First-principles data

Compound; Symmetry; Method; Result
SnGeO4; P-421m; rigid-ion Morse (force field); "volume of the unit cell 127.6 Å³; number of formula units Z 2"
L12 LuAl3; Pm-3m; DFT-LDA; volume of the unit cell (Z = 1) 69.28 Å³
HfZrSSe3; Cm; r2SCAN+D3(BJ); "volume of the unit cell 296.8 Å³; number of formula units Z 2; volume per atom 24.74 Å³"
MgBa4TeO8; #65; r2SCAN+rVV10; "volume of the unit cell 440.4 Å³; number of atoms in the cell 28; volume per atom 15.73 Å³"